First-principles data

## Na4P2S6 (C2/m)
r2SCAN results
volume of the unit cell (24 atoms): 544.1 Å³
volume per atom: 22.67 Å³

## CdHgZnSe3 (Imm2, No. 44)
Stillinger-Weber (force field) results
cell volume V: 313.0 Å³
number of formula units Z: 2

## Cr3S4 (I41/amd)
r2SCAN results
unit cell volume (28 atoms): 509.0 Å³
volume per atom: 18.18 Å³

## Nb4MoSi (Cmmm, No. 65)
vdW-DF3-opt1 results
unit cell volume: 197.6 Å³
number of atoms in the cell: 12
volume per atom: 16.47 Å³

## W3Mo4 (C2/m, No. 12)
EAM (force field) results
volume of the conventional unit cell: 221.6 Å³
number of formula units Z: 2

## Na2HgSiO4 (I-42m, No. 121)
r2SCAN results
unit-cell volume: 220.8 Å³
number of atoms in the cell: 16
volume per atom: 13.80 Å³

## Sc3CuAg2Se6 (P-31m, No. 162)
MACE-MPA-0 (machine-learned potential) results
volume of the unit cell (12 atoms): 255.3 Å³

## Ti3SO5 (P31m, No. 157)
rVV10 results
unit cell volume: 128.0 Å³
number of atoms in the cell: 9

## MgSc2Ti (Cmmm, No. 65)
PET-MAD-S 1.6 (machine-learned potential) results
cell volume: 178.7 Å³
number of formula units Z: 2

## LaPt2Si2 (I4/mmm, No. 139)
PBE results
volume of the unit cell (10 atoms): 189.2 Å³

## IrCo3GeSi3 (R3, No. 146)
r2SCAN results
unit cell volume (hexagonal axes, 24 atoms): 279.7 Å³

## CaPd2As2 (I4/mmm, No. 139)
PBEsol results
volume of the unit cell (Z = 2): 186.4 Å³
volume per atom: 18.64 Å³

## Cs3SeO4H (P-43m, No. 215)
r2SCAN results
cell volume (9 atoms): 228.2 Å³
volume per atom: 25.36 Å³

## antiperovskite La3AlN (Pm-3m, No. 221)
MACE-MPA-0 (machine-learned potential) results
volume of the conventional unit cell: 129.5 Å³
number of atoms in the cell: 5

## EuTiO3 (Pm-3m)
r2SCAN0 results
unit-cell volume: 58.45 Å³
number of atoms in the cell: 5

## HZO (HfZrO4) (Pmn21, No. 31)
PBEsol results
cell volume V: 117.7 Å³
number of atoms in the cell: 12
volume per atom: 9.810 Å³

## Hf8Fe11Co4Zn (C2/m, No. 12)
r2SCAN results
unit cell volume: 690.2 Å³
number of formula units Z: 2
volume per atom: 14.38 Å³

## SrRhAl4Si2 (R-3m, No. 166)
r2SCAN results
unit cell volume (hexagonal axes): 484.6 Å³
number of formula units Z: 3

## RbCoS2O8 (C2/m, No. 12)
PBE+U results
conventional cell volume (24 atoms): 380.9 Å³

## lithium peroxide (LiO) (Fm-3m, No. 225)
SevenNet-l3i5 (machine-learned potential) results
cell volume V: 66.88 Å³
number of atoms in the cell: 8

## Zn5S4Se (R3m, No. 160)
PET-OMat-S (machine-learned potential) results
unit cell volume (hexagonal axes): 626.1 Å³
number of formula units Z: 3

## Sn3PbSeS3 (Immm, No. 71)
SevenNet-l3i5 (machine-learned potential) results
unit cell volume: 835.9 Å³
number of atoms in the cell: 32

## BaScLiTe3 (P21/m, No. 11)
PBEsol results
conventional cell volume (12 atoms): 363.3 Å³

## PbFe2O4 (Ama2, No. 40)
r2SCAN+U results
unit-cell volume: 435.7 Å³
number of formula units Z: 4